Simulation summary

| compound | symmetry | system | method | remark | result |
|---|---|---|---|---|---|
| Rb<sub>3</sub>BiCl<sub>6</sub> | P2<sub>1</sub>/c | - | r2SCAN+rVV10 | - | theoretical direct gap E<sub>g</sub>^dir 4.59 eV; theoretical fundamental gap including spin–orbit effects 3.40 eV |
| Eu2CoAl4Ge2 | I4/mmm | - | r²SCAN | - | DOS at the Fermi level 0.54 per eV per atom |
| LiSiNO | Pmmn | - | GGA-PBEsol | - | arithmetic mean of the Voigt and Reuss shear moduli 151.8 GPa; modulus of elasticity (Hill average) 352.6 GPa; Poisson's ratio (Hill) 0.162; polycrystalline longitudinal sound velocity 10.26 km/s; polycrystalline transverse sound velocity 6.521 km/s |
| ordered Ga<sub>0.5</sub>Al<sub>1.5</sub>O<sub>3</sub> | R-3 | gallium vacancy | r2SCAN with HSE06 band edges | further charges may be stable | zero-phonon line (ZPL) for electron capture at q = -2 3.68 eV; relaxation energy for electron capture in charge state -2 1.44 eV; mean phonon energy ħω for electron capture at q = -2 79 meV; Huang–Rhys factor S (lower bound, electron capture, q = -2) 18.3; classical ΔE<sub>b</sub> for nonradiative electron capture at charge -2 0.87 eV; PL band maximum ħω_max for radiative capture of a CBM electron in charge state -2 2.24 eV |